Computed values

| Compound | Space group | Case | Functional | Remark | Formation energy [eV/atom] |
|---|---|---|---|---|---|
| triclinic Ba5Ir4O18Sn | P1, No. 1 | - | r2SCAN | - | -1.75 |
| AgVF6 | P21/m | no spin | r2SCAN | - | -2.55 |
| BaNi2Bi2 | C2/m | - | r2SCAN | - | -0.38 |
| monoclinic BeS3SeZn3 | Cm, No. 8 | - | PET-OMAD-S+D3(BJ) (machine-learned potential) | - | -0.84 |
| monoclinic S5Sb2Si | C2/c, No. 15 | - | r2SCAN+rVV10 | - | -0.46 |
| BaSr2Cr2O8 | C2 | - | r2SCAN+U | - | -2.67 |
| Ta5Mo4 | I4/mmm | - | PET-MAD-S 1.6 (machine-learned potential) | - | -0.16 |
| HfTiNbTe6 | Cm | - | LDA | doubtful: it includes the strain energy of another functional's geometry | -0.61 |
| trigonal GeIKO6 | P312, No. 149 | - | PBEsol+D3(BJ) | - | -1.27 |
| monoclinic Ca4FeO5 | C2/m, No. 12 | - | r2SCAN+U | - | -2.90 |
| trigonal Cl2HgPtTe2 | P-3m1, No. 164 | - | r2SCAN+rVV10 | - | -0.61 |
| monoclinic Hf3Se8Ta | P2/m, No. 10 | - | rVV10 | - | -1.12 |